First-principles data

Q: What does PBEsol give for Al2BNP2 (space group Cm)?
A: The volume of the unit cell is 166.1 Å³ and the number of atoms in the cell is 12.

Task: estimate the r2SCAN+rVV10 result for Ag2LiKCl6 (space group P1, no. 1).
Answer: cell volume V (10 atoms) 244.0 Å³

Task: estimate the PBEsol result for NbTaTi3 (space group C2/m, no. 12).
Answer: unit cell volume 339.1 Å³, number of formula units Z 4 and volume per atom 16.96 Å³

Q: What does OFR2 give for Cd4Te3Se (space group Cm, no. 8)?
A: The volume of the unit cell is 522.3 Å³, the number of atoms in the cell is 16 and the volume per atom is 32.64 Å³.

Task: estimate the r2SCAN+U result for Sc2NiNa3O6 (space group C2/m, no. 12).
Answer: unit-cell volume (Z = 2) 265.2 Å³ and volume per atom 11.05 Å³

Task: estimate the PET-OMat-S (machine-learned potential) result for Ti2ZrHfO8 (space group P2, no. 3).
Answer: conventional cell volume (12 atoms) 139.1 Å³ and volume per atom 11.59 Å³

Q: What does r2SCAN+rVV10 give for Au3CuTe4 (space group C2/m, no. 12)?
A: The unit cell volume is 374.7 Å³ and the number of formula units Z is 2.

Q: What does r²SCAN give for GaZn2LiO4 (space group I-42m, no. 121)?
A: The cell volume V (16 atoms) is 180.3 Å³ and the volume per atom is 11.27 Å³.

Task: estimate the r2SCAN+U result for ThCrSbO6 (space group P-31c, no. 163).
Answer: cell volume V (18 atoms) 233.8 Å³

Q: What does rev-vdW-DF2 give for BiS2 (space group C2/m)?
A: The volume of the conventional unit cell is 318.9 Å³ and the number of formula units Z is 4.

Task: estimate the r²SCAN result for Au3CaGe (space group P4/nmm, no. 129).
Answer: unit cell volume 208.9 Å³ and number of formula units Z 2

Task: estimate the LDA result for CsNaK2I4 (space group P2/m).
Answer: cell volume V (8 atoms) 327.4 Å³ and volume per atom 40.93 Å³